First-principles data

[DFT-r2SCAN] Hf2Ta4V7 in R-3m: unit cell volume (hexagonal axes, Z = 3) = 626.0 Å³, volume per atom = 16.05 Å³
[DFT-r2SCAN] CaPt2Zn3 intermetallic in P6/mmm: unit cell volume (18 atoms) = 316.4 Å³, volume per atom = 17.58 Å³